Ag3F2 (P6_3/mmc) | r2SCAN+rVV10 | cell volume V (Z = 2): 141.6 Å³
NaGdCd10O8S4 (P1) | r2SCAN meta-GGA | cell volume V (Z = 1): 456.2 Å³ | volume per atom: 19.01 Å³
SnTe (R3m) | DFT (PBEsol) | cell volume V (hexagonal axes): 186.8 Å³ | number of atoms in the cell: 6
Hg2ZnSe2Te (I-4m2) | r2SCAN meta-GGA | cell volume V (Z = 2): 346.9 Å³ | volume per atom: 28.90 Å³
Ca2SiO4 (Cm) | r2SCAN meta-GGA | cell volume V (Z = 4): 371.6 Å³
MnAs2 (Pnnm) | SevenNet-0 (machine-learned potential) | cell volume V (6 atoms): 95.03 Å³ | volume per atom: 15.84 Å³
ZrAuIn (P63mc) | r2SCAN meta-GGA | cell volume V (Z = 2): 126.5 Å³ | volume per atom: 21.08 Å³
BaLa5Te8 (I-4) | r2SCAN meta-GGA | cell volume V: 947.4 Å³ | number of atoms in the cell: 28 | volume per atom: 33.83 Å³
CrNbN2 (R-3m) | DFT (PBEsol) | cell volume V (hexagonal axes, 12 atoms): 113.2 Å³
LiZrRhGe (F-43m) | DFT (PBEsol) | cell volume V (16 atoms): 236.2 Å³
Mg2PbGeO4 (Cm) | r2SCAN meta-GGA | cell volume V (16 atoms): 212.1 Å³ | volume per atom: 13.25 Å³
InSnSb (P3m1) | HSE06 hybrid DFT | cell volume V: 87.91 Å³ | number of atoms in the cell: 3
EuGe2-type CaSi2 (P-3m1) | r2SCAN meta-GGA | cell volume V (Z = 1): 64.23 Å³
Cs2NdHoO4 (P-3m1) | r2SCAN meta-GGA | cell volume V (Z = 1): 153.7 Å³ | volume per atom: 19.21 Å³
LiNi3Cu3Sn (Amm2) | DFT (PBEsol) | cell volume V: 194.1 Å³ | number of formula units Z: 2 | volume per atom: 12.13 Å³
V3TcMn2 (Cmmm) | r2SCAN meta-GGA | cell volume V: 161.4 Å³ | number of atoms in the cell: 12
NaInTe2 (R-3m) | r2SCAN+rVV10 | cell volume V (hexagonal axes, 12 atoms): 356.8 Å³
Ti5Al3 (Fmmm) | r2SCAN meta-GGA | cell volume V: 524.9 Å³ | number of atoms in the cell: 32
KTiSe2 (R3m) | DFT (PBEsol) | cell volume V (hexagonal axes): 277.4 Å³ | number of atoms in the cell: 12
Mg2CdPI3 (P4/mmm) | DFT (PBE) | cell volume V: 203.1 Å³ | number of formula units Z: 1 | volume per atom: 29.01 Å³
RuN2 (Pnnm) | PET-OMAD-S (machine-learned potential) | cell volume V (Z = 2): 52.70 Å³
CaSc4Zn5 (P4/mmm) | r2SCAN+D3(BJ) | cell volume V: 190.1 Å³ | number of formula units Z: 1 | volume per atom: 19.01 Å³
K4GeSe4 (P-43n) | r2SCAN+rVV10 | cell volume V: 2295 Å³ | number of formula units Z: 8 | volume per atom: 31.87 Å³
TiNbSnC (P-3m1) | DFT (PBEsol) | cell volume V (8 atoms): 120.5 Å³
Nb2TaC3 (Immm) | PET-MAD-S 1.6 (machine-learned potential) | cell volume V (Z = 2): 135.3 Å³
NbTe3Br (C2/c) | r2SCAN+rVV10 | cell volume V (40 atoms): 1274 Å³
LaCuAg3Si2 (Pm) | r2SCAN meta-GGA | cell volume V: 127.8 Å³ | number of atoms in the cell: 7
Rb3AsS4 (I-43m) | DFT (PBEsol) | cell volume V (Z = 2): 492.1 Å³
Zn2GeSiN4 (Pmn2_1) | HSE06 hybrid DFT | cell volume V: 172.5 Å³ | number of atoms in the cell: 16 | volume per atom: 10.78 Å³
Na2Pd3O4 (Immm) | r2SCAN meta-GGA | cell volume V (Z = 2): 219.5 Å³
CrRh5Pt2 (I4/mmm) | r2SCAN meta-GGA | cell volume V (Z = 2): 224.2 Å³
ZrPtIn (P-62m) | HSEsol | cell volume V: 170.8 Å³ | number of formula units Z: 3